DFT results

Formula  Space group  System  Theory  Result
NaAgTe  Pnma, orthorhombic  -  r2SCAN+rVV10  ΔE_f -0.64 eV atom⁻¹
iron(III) tantalate (FeTaO₄)  I4₁md, tetragonal  start: r²SCAN  spin-polarised G0W0@r2SCAN (with PBEsol+U's spin-orbit coupling added)  G0W0 quasiparticle band gap including spin-orbit coupling (r2SCAN starting point) 2.77 eV; CBM exchange splitting Δ_ex (G₀W₀/r²SCAN + SOC) 0.00 eV; r2SCAN+G0W0+SOC separation between the conduction band edge and the lowest unoccupied d state 0.00 eV
Mg3Sb2  P-3m1  at 3 GPa  DFT (LDA)  minimum optical phonon frequency ω_min at the Γ point (imaginary modes negative) 80.90 1/cm
B₃N₂As  I4̄m2, tetragonal  -2% [100] uniaxial strain  DFT (PBEsol)  c-axis lattice parameter 12.20 Å; theoretical density 4.682 g cm⁻³; mean nearest-neighbor separation 1.683 Å; shortest As–neighbor distance in the first coordination shell 1.946 Å; maximum first-shell bond length around arsenic 1.958 Å; mean ε_trans 0.295 %